Computed values

Formula  Space group  System  Method  Result
Ru(0001) in contact with N-terminated MoN(11$\bar{2}$0)  -  -  r2SCAN+rVV10  work of separation 3.29 J/m²; work of adhesion (at most twice the metal's surface energy) 3.29 J/m²; contact angle 89.1 degrees; spacing 0.862 Å
Zn2Ta2O7  C2/m  -  r2SCANh  net magnetic moment 0.0 μB per atom
cubic PdIn$_6$Ga$_2$O$_8$  Fm$\bar{3}$m  evaluated at temperature T = 600 K  r²SCAN  median free path (heat carriers) 42 nm; median speed (heat carriers) 3.1 km/s; median lifetime (heat carriers) 15 ps
triclinic C$_4$H$_9$NO$_2$Se  P$\bar{1}$  -  HSE06+BSE  binding energy of the lowest direct exciton 2.009 eV; energy of the lowest bright exciton 4.228 eV; refractive index at 589 nm with excitons 1.832
crawfordite (Na$_3$Sr(CO$_3$)(PO$_4$))  -  -  r²SCAN  elastic constant (C44) 21.4 GPa; elastic constant (C55) 25.7 GPa; elastic constant (C66) 10.9 GPa; elastic constant (C15) -4.9 GPa; elastic constant (C25) 3.5 GPa; elastic constant (C35) -2.5 GPa
Hf4Ti2SiGe3  Amm2  +2.4% uniaxial strain along [100]  MACE-MPA-0 (machine-learned potential)  energy relative to the unstrained cell 4.572 meV/atom; uniaxial stress, positive in tension 3.437 GPa
hexagonal InPbBi  P6$_3$mc  -  r2SCAN+rVV10  formation energy 0.0 eV per atom
triclinic C$_{16}$H$_{18}$Cu$_3$N$_2$O$_{18}$P$_4$  P$\bar{1}$  -  r2SCAN+rVV10  electrons per atom (filled shells, N 2p) 3.5; band centre from the valence band top (filled shells, N 2p) -6.96 eV; electrons per atom (filled shells, H 1s) 0.6; band centre from the valence band top (filled shells, H 1s) -6.36 eV; electrons per atom (filled shells, Cu 3d) 9.2; band centre from the valence band top (filled shells, Cu 3d) -1.89 eV